PBE predicts that NaOCN in Pnma has a bulk modulus of 9 GPa.
r2SCAN+rVV10 gives the potassium lithium antimonide KLi2Sb in Pmmn a formation energy of -0.69 eV per atom.
r2SCAN+rVV10 gives Ag2HgSI2 in Cmc2_1 a formation energy of -0.26 eV per atom.
PBE gives the lanthanum osmium copper bromide La2Os2CuBr in P-3m1 a net magnetic moment of 0.00 μB per atom.